- LiZnP (No. 216): GGA-PBEsol calculated smallest valence-to-conduction band gap at the same k-point 1.593 eV
- HfHgBi (No. 129): GGA-PBEsol ω_log 9.0 meV, electron–phonon coupling constant times mean square phonon energy 24 meV²
- cubic diamond (C), +0.8% uniaxial deformation along [001]: PET-OMAD-S (machine-learned potential) lowest zone-centre optic mode frequency (negative when imaginary) 1265 cm^-1, lattice thermal conductivity (κ_xx + κ_yy + κ_zz)/3 at 300 K 1979 W/m·K, κ_ph(300 K) perpendicular to the c axis 1959 W/m·K, lattice thermal conductivity in the c direction at 300 K 2019 W/m·K, κ_l,avg (300 K, no isotope scattering) 2661 W/m·K [experimental value: unstrained C (diamond, Fd-3m): thermal conductivity = 2000 W/(m K), thermal conductivity = 2000 W/(m K) (type I)]
- RbNaTe (No. 129): GGA-PBE bulk modulus K 16 GPa